We ran MACE-MPA-0 (machine-learned potential) on Pt2PdNiSi4 in Pm (+2.4% biaxial strain in the (100) plane, other dimensions held) and found that its total energy per atom referenced to zero strain is 17.64 meV per atom and its average in-plane stress (tensile positive) is 7.560 GPa.
When ZnMgSSe in P3m1 (-1% (0001) biaxial strain) is calculated with LDA, the total energy per atom referenced to zero strain is 1.641 meV per atom and the average in-plane stress (tensile positive) is -1.175 GPa.
When BeZnSeTe in P3m1 (-1% biaxial strain in the (0001) plane) is calculated with PET-OMat-S+D3(BJ) (machine-learned potential), the total energy per atom referenced to zero strain is 2.042 meV per atom and the average in-plane stress (tensile positive) is -1.486 GPa.
When hcp Re in P63/mmc (-1.6% uniaxial strain along [1-100]) is calculated with PET-OMat-S (machine-learned potential), the total energy per atom referenced to zero strain is 4.566 meV per atom and the longitudinal stress in uniaxial tension (+) or compression (−) is -6.248 GPa.
When In2TeSe in P-6m2 (+4.5% (0001) biaxial strain) is calculated with LDA, the total energy per atom referenced to zero strain is 25.75 meV per atom and the average in-plane stress (tensile positive) is 2.731 GPa.
We ran GFN1-xTB (tight binding) on 2H-Si (+2.4% axial strain along [11-20] at fixed cross-section) and found that its total energy per atom referenced to zero strain is 5.661 meV per atom and its longitudinal stress in uniaxial tension (+) or compression (−) is 3.326 GPa.
When T2-Al2MgC2 (+1.6% (11-20) biaxial strain) is calculated with PET-OMat-S (machine-learned potential), the total energy per atom referenced to zero strain is 5.027 meV per atom and the average in-plane stress (tensile positive) is 4.470 GPa.
We ran PBEsol on Si2GeSn in Pmm2 (+2.25% biaxial strain in (001), no Poisson relaxation) and found that its total energy per atom referenced to zero strain is 11.13 meV per atom and its average in-plane stress (tensile positive) is 3.249 GPa.
When CuAu-ordered InGaP2 in P-4m2 (-1% biaxial strain in the (001) plane) is calculated with GFN1-xTB (tight binding), the total energy per atom referenced to zero strain is 1.476 meV per atom and the average in-plane stress (tensile positive) is -0.992 GPa.
When B1 LiF (-0.5% (111) biaxial strain) is calculated with SCAN, the total energy per atom referenced to zero strain is 0.368 meV per atom and the average in-plane stress (tensile positive) is -0.981 GPa.
We ran PBE on AlBaGeH in P3m1 (uniaxial strain ε = -0.8% along [0001]) and found that its total energy per atom referenced to zero strain is 0.280 meV per atom and its longitudinal stress in uniaxial tension (+) or compression (−) is -0.460 GPa.
We ran GFN1-xTB (tight binding) on W in Im-3m (+1% biaxial strain in the (111) plane) and found that its total energy per atom referenced to zero strain is 5.898 meV per atom and its average in-plane stress (tensile positive) is 5.264 GPa.
When a 2D sheet of gallium sulfide (GaS) (+1.6% in-plane uniaxial strain perpendicular to the shortest lattice vector, other dimensions fixed) is calculated with revPBE+D3(BJ), the total energy per atom referenced to zero strain is 1.774 meV per atom and the σ_2D (uniaxial, tensile positive) is 1.325 N/m.
When aluminum niobium oxide (AlNbO4) in Cmmm (+0.8% (010) biaxial strain) is calculated with MACE-MPA-0 (machine-learned potential), the total energy per atom referenced to zero strain is 2.013 meV per atom and the average in-plane stress (tensile positive) is 3.721 GPa.
When sphalerite (ZnS) (+1% (001) biaxial strain) is calculated with Stillinger-Weber (force field), the total energy per atom referenced to zero strain is 1.011 meV per atom and the average in-plane stress (tensile positive) is 0.811 GPa.
When 3R-MoS2 (uniaxial strain ε = +3.6% along [11-20]) is calculated with GFN1-xTB (tight binding) (remark: doubtful: it relaxed to a cell whose proportions differ from the given one's by over 8%), the total energy per atom referenced to zero strain is 8.898 meV per atom and the longitudinal stress in uniaxial tension (+) or compression (−) is 4.304 GPa.
When CuAu-ordered AlGaAs2 in P-4m2 (+2.4% (110) biaxial strain) is calculated with GFN1-xTB (tight binding), the total energy per atom referenced to zero strain is 6.211 meV per atom and the average in-plane stress (tensile positive) is 1.750 GPa.
We ran SCAN on aluminum antimonide (AlSb) in F-43m (uniaxial strain ε = +3% along [001]) and found that its total energy per atom referenced to zero strain is 5.072 meV per atom and its longitudinal stress in uniaxial tension (+) or compression (−) is 1.914 GPa.
We ran RPBE on layered LiCoO2 in R-3m (+1.5% biaxial strain in the (0001) plane, other dimensions held) and found that its total energy per atom referenced to zero strain is 4.542 meV per atom and its average in-plane stress (tensile positive) is 5.554 GPa.
When wurtzite InN in P63mc (uniaxial strain ε = +0.5% along [0001]) is calculated with GFN1-xTB (tight binding), the total energy per atom referenced to zero strain is 0.133 meV per atom and the longitudinal stress in uniaxial tension (+) or compression (−) is 0.486 GPa.
We ran r²SCAN on tungsten molybdenum oxide (WMoO6) in Imma (-1.5% (001) biaxial strain) (remark: doubtful) and found that its total energy per atom referenced to zero strain is 8.285 meV per atom.
We ran PET-OMat-S (machine-learned potential) on magnesium zinc oxide (MgZnO2) in P4/mmm (+1.2% (001) biaxial strain) and found that its total energy per atom referenced to zero strain is 2.023 meV per atom and its average in-plane stress (tensile positive) is 2.626 GPa.
When Zn2STe in P-4m2 (+3% (001) biaxial strain) is calculated with PBEsol+D3(BJ)+U, the total energy per atom referenced to zero strain is 9.219 meV per atom and the average in-plane stress (tensile positive) is 2.180 GPa.
When rock-salt BaSe in Fm-3m (-2% uniaxial strain along [111]) is calculated with PBEsol, the total energy per atom referenced to zero strain is 1.860 meV per atom and the longitudinal stress in uniaxial tension (+) or compression (−) is -0.787 GPa.
We ran PBE on Ru5Rh intermetallic in P-3m1 (-2.4% (0001) biaxial strain) and found that its total energy per atom referenced to zero strain is 34.33 meV per atom, its average in-plane stress (tensile positive) is -17.25 GPa and its density of states within about 0.4 eV of the Fermi energy is 0.920 states/eV per atom.
When marcasite-type FeSe2 in Pnnm (uniaxial strain ε = -1% along [001]) is calculated with LDA, the total energy per atom referenced to zero strain is 1.225 meV per atom and the longitudinal stress in uniaxial tension (+) or compression (−) is -2.379 GPa.
We ran PET-MAD-S 1.6+D3(BJ) (machine-learned potential) on hexagonal Li3P (-1% (11-20) biaxial strain) and found that its total energy per atom referenced to zero strain is 1.083 meV per atom and its average in-plane stress (tensile positive) is -1.244 GPa.
We ran r²SCAN on w-BN in P63mc (-1.2% biaxial strain in the (10-10) plane) and found that its total energy per atom referenced to zero strain is 6.113 meV per atom and its average in-plane stress (tensile positive) is -13.40 GPa.
We ran PET-MAD-S 1.6+D3(BJ) (machine-learned potential) on Al2GaBN4 in I-42m (+1.6% (100) biaxial strain) and found that its total energy per atom referenced to zero strain is 5.520 meV per atom and its average in-plane stress (tensile positive) is 5.730 GPa.
We ran PBEsol on zincblende CdS (+3% (001) biaxial strain) and found that its total energy per atom referenced to zero strain is 5.946 meV per atom and its average in-plane stress (tensile positive) is 1.320 GPa.
When NiCu9 intermetallic in P-6m2 (uniaxial strain ε = -1% along [11-20]) is calculated with PBEsol (remark: doubtful), the total energy per atom referenced to zero strain is 0.902 meV per atom.
We ran MACE-MPA-0 (machine-learned potential) on lead mercury zinc selenide (Pb6HgZnSe8) in P2/m (-2.4% (001) biaxial strain) and found that its total energy per atom referenced to zero strain is 4.226 meV per atom and its average in-plane stress (tensile positive) is -0.936 GPa.